We ran MACE-MPA-0 (machine-learned potential) on Au1 V1 (#11) (remark: doubtful) and found that its formation enthalpy is -0.01 eV/atom.
We ran r2SCAN+rVV10 on C13H17BrO3 (#4) and found that its mean Bader basin volume V_Bader of C is 9.7 Å³, its mean Bader basin volume V_Bader of H is 5.7 Å³, its mean Bader basin volume V_Bader of O is 15.7 Å³ and its mean Bader basin volume V_Bader of Br is 37.3 Å³.
We ran DFT (LDA) on shandite-type Rh3Sn2S2 and found that its crystallographic density Dx is 8.55 g cm⁻³, its formation energy ΔEcp relative to the most competing phases is 11 meV per atom and its DOS(EF) is 0.66 per eV per atom. Experimentally, it has a density of 8.243 g/cm³ (trigonal, X-ray density).
We ran DFT-HSE06 on Mg2 N4 Si1 Ti1 (#6) and found that its mean atomic volume is 11.4 Å³/atom.
When Cd2 F8 Sn1 Zn1 (#65) is calculated with DFT-r2SCAN, the electron effective mass along the c axis is 0.78 m_0, the electron effective mass along the a axis is 0.85 m_0 and the electron effective mass along b is 0.86 m_0.
When gallium-site tin in α-gallium trifluoride is calculated with r2SCAN with HSE06 band edges, the zero-phonon line for hole capture in charge state 0 is 6.45 eV, the Franck–Condon shift for hole capture at charge 0 is 1.87 eV, the average phonon energy for hole capture in charge state 0 is 64 meV, the lower bound on the Huang–Rhys factor S for hole capture in charge state 0 is 29.1, the classical activation barrier to radiationless hole capture at a centre of charge 0 is 2.81 eV and the emission peak energy for radiative hole capture in charge state 0 is 4.58 eV.
We ran DFT-r2SCAN on HfRh4Zn2Sn (P4/mmm) and found that its ρλ product along the least favorable axis is 32.6 ×10⁻¹⁶ Ω m².
When Cd1 Pb2 S3 (#71) is calculated with evGW0@r2SCAN, the calculated Eg^dir is 1.835 eV.
We ran r2SCAN+rVV10 on AgV4S8 (Pm) (remark: metallic, and in good metals electrons carry most of the heat) and found that its K/μ is 1.82, its speed of longitudinal sound waves is 4.83 km s⁻¹, its shear wave velocity is 2.72 km s⁻¹, its average sound velocity is 3.02 km s⁻¹, its Debye temperature θD is 345 K and its κ_min is 0.84 W m-1 K-1.
When a random mixed crystal of CdSn0.1Si0.9P2 (#122) is calculated with r2SCAN+rVV10, the heat of mixing is 5.1 meV per atom, the ΔH_mix/[x(1 − x)] is 0.227 eV per shared site, the crystallographic density Dx is 4.10 g cm⁻³ and the excess volume relative to Vegard's law is 0.0 %.
When Cs2 O6 Pd1 Po1 (#164) is calculated with DFT-r2SCAN, the occupation n_5p per Cs atom is 6.0, the centre of gravity of the occupied Cs 5p states with respect to the top of the valence band is -6.19 eV, the occupation n_4d per Pd atom is 7.9, the centre of gravity of the occupied Pd 4d states with respect to the top of the valence band is -3.34 eV, the occupation n_6p per Po atom is 1.4 and the centre of gravity of the occupied Po 6p states with respect to the top of the valence band is -4.13 eV.
We ran DFT-r2SCAN on Ge2 Ru1 Y2 (#12) and found that its total magnetic moment per atom is 0.04 Bohr magnetons per atom.